First-principles data

Within r2SCAN, La₂Rh₃ZnSi₄ [P4̄m2, #115] is found to have an elastic constant (C11) of 199 GPa, an elastic constant (C12) of 92.3 GPa, an elastic constant (C13) of 111 GPa, an elastic constant (C33) of 191 GPa, an elastic constant (C44) of 63.3 GPa and an elastic constant (C66) of 20.8 GPa.
Hf2CSe [P63/mmc] was studied in r2SCAN (remark: metallic, and in good metals electrons carry most of the heat), where its electronic thermal conductivity by Wiedemann Franz at 300 K equals 47 W/(m K), its bulk over shear modulus equals 1.40, its longitudinal sound speed equals 5.30 km/s, its transverse sound speed equals 3.20 km/s, its mean sound speed equals 3.54 km/s, its Debye temperature equals 420 K and its minimum lattice thermal conductivity equals 1.0 W/(m K).
Within PBEsol, Cd₂Hg₃Te₅ [R3m, #160] is found to have a shear modulus (Hill average) of 14.02 GPa, a Young's modulus (Hill average) of 37.83 GPa, an elastic constant C11 of 64.94 GPa, an elastic constant C12 of 32.56 GPa, an elastic constant C13 of 28.06 GPa and an elastic constant C33 of 68.15 GPa.
Within r2SCAN+U and HSE06, Ca₂FeTeO₆ [P1̄, #2] is found to have a strongest infrared line of 417 cm-1, a strongest infrared line's intensity of 933 km/mol, a total infrared intensity of 6753 km/mol and a highest polar longitudinal frequency of 776 cm-1.
Within r2SCAN+U, the (11-2) surface of CaCrF5 [C2/c] (ending in F over F, F and Ca2Cr2F4, from the bulk band edges) is found to have a surface ionization energy of 7.36 eV.
Within HSE06, Y₂ScInN₄ [Cmmm, #65] is found to have an energy of formation of -1.37 eV per atom.
Within r2SCAN+rVV10, YAlC [Cmcm] is found to have a net moment of 0.00 μB per atom.
Pd₂ZrSn [P6₃/mmc, #194] was studied in r2SCAN, where its electrons per atom (filled shells, Pd 4d) equals 9.2, its band centre from the Fermi level (filled shells, Pd 4d) equals -3.74 eV, its electrons per atom (filled shells, Zr 4d) equals 2.8, its band centre from the Fermi level (filled shells, Zr 4d) equals -2.42 eV, its electrons per atom (filled shells, Sn 5s) equals 1.3 and its band centre from the Fermi level (filled shells, Sn 5s) equals -8.21 eV.
FrLiPo [P4/nmm] (at 300 K) was studied in r2SCAN+rVV10, where its frequency below which heat is carried (50%) equals 24 cm-1 and its frequency below which heat is carried (90%) equals 55 cm-1.
CsDyZnTe₃ [Cmcm, #63] was studied in r2SCAN+rVV10, where its electrons per atom (filled shells, Cs 5p) equals 6.0, its band centre from the valence band top (filled shells, Cs 5p) equals -8.58 eV, its electrons per atom (filled shells, Dy 5d) equals 1.9, its electrons per atom (filled shells, Zn 3d) equals 10, its band centre from the valence band top (filled shells, Zn 3d) equals -6.97 eV and its electrons per atom (filled shells, Te 5s) equals 1.8.
Within r2SCAN, Bi₄Nb₂O₁₁ [P1̄, #2] is found to have a mean Bader basin volume (Bi) of 18.9 Å³, a mean Bader basin volume (Nb) of 9.2 Å³ and a mean Bader basin volume (O) of 14.0 Å³.
Electrons as charge carriers in C₆H₄CdN₄S₂ [P2₁/m, #11] was studied in HSE06 with spin–orbit coupling, where its Seebeck coefficient at 300 K (doping 1e+18 per cm³) equals -707 μV/K, its Seebeck coefficient at 300 K (doping 1e+19 per cm³) equals -509 μV/K, its Seebeck coefficient at 300 K (doping 1e+20 per cm³) equals -311 μV/K and its Seebeck coefficient at 300 K (doping 1e+21 per cm³) equals -118 μV/K.
Within r2SCAN, Pd₅Cu₂Al [Pbam, #55] is found to have a colour CIELAB (L*) of 81, a colour CIELAB (a*) of 1, a colour CIELAB (b*) of 4 and a colour CIELAB (C*) of 4.
Within r2SCAN+rVV10, Nb₂NiSeS₄ [Cmcm, #63] is found to have an energy of formation of -1.00 eV per atom.
Within r2SCAN+U, MnPo₂O₆ [P2₁/c, #14] is found to have a field gradient Vzz (Mn) of 1.65 ×10²¹ V/m², a field gradient's asymmetry (Mn) of 0.29, a quadrupole coupling size (Mn) of 13.1 MHz, a highest NQR line (Mn) of 3.88 MHz, a field gradient Vzz (Po) of -61.0 ×10²¹ V/m² and a field gradient's asymmetry (Po) of 0.40.
Within HSE06 with spin–orbit coupling, electrons in BiNbO4 [I41/a] is found to have a highest power factor over relaxation time (300 K) of 28 ×10¹⁰ W/(m K² s), a highest power factor over relaxation time (600 K) of 39 ×10¹⁰ W/(m K² s) and a highest power factor over relaxation time (900 K) of 44 ×10¹⁰ W/(m K² s).